| Compound | Symmetry | Functional | Remark | Result |
|---|---|---|---|---|
| Cd₂ZnSe₂S | Cmc2₁, orthorhombic | r2SCAN+rVV10 and r2SCAN | signs depend on the cell's orientation | piezoelectric coefficient d15 9.2 pC/N; piezoelectric coefficient d24 9.0 pC/N; piezoelectric coefficient d31 3.3 pC/N; piezoelectric coefficient d32 3.6 pC/N; piezoelectric coefficient d33 -7.1 pC/N |
| CaCoTeO₆ | C2, monoclinic | r2SCAN+U and HSE06 | signs depend on the cell's orientation | piezoelectric coefficient d14 -0.4 pC/N; piezoelectric coefficient d16 -5.1 pC/N; piezoelectric coefficient d21 -1.7 pC/N; piezoelectric coefficient d22 2.2 pC/N; piezoelectric coefficient d23 0.0 pC/N; piezoelectric coefficient d25 1.3 pC/N |
| LiTlHPO₃ | C2, monoclinic | r2SCAN+rVV10 and r2SCAN | signs depend on the cell's orientation | piezoelectric coefficient d34 -6.1 pC/N; piezoelectric coefficient d36 -0.4 pC/N |
| LiSr₄Si₄N₈F | P4nc, tetragonal | r2SCAN | signs depend on the cell's orientation | piezoelectric coefficient d15 -0.9 pC/N; piezoelectric coefficient d31 0.2 pC/N; piezoelectric coefficient d33 -0.6 pC/N |
| Ca4TbO(BO3)3 | Cm | r2SCAN | signs depend on the cell's orientation | piezoelectric coefficient d11 1.7 pC/N; piezoelectric coefficient d12 3.3 pC/N; piezoelectric coefficient d13 -3.5 pC/N; piezoelectric coefficient d15 5.5 pC/N; piezoelectric coefficient d24 8.2 pC/N; piezoelectric coefficient d26 11.2 pC/N |
| Lu15ScO24 | C2 | r2SCAN | signs depend on the cell's orientation | piezoelectric coefficient d14 -0.3 pC/N; piezoelectric coefficient d16 0.0 pC/N; piezoelectric coefficient d21 0.0 pC/N; piezoelectric coefficient d22 -0.1 pC/N; piezoelectric coefficient d23 -0.2 pC/N; piezoelectric coefficient d25 0.0 pC/N |